DFT results

In2PAs [P21/m] was studied in r2SCAN, where its mean In-site bond distance (CN = 4) equals 2.674 Å.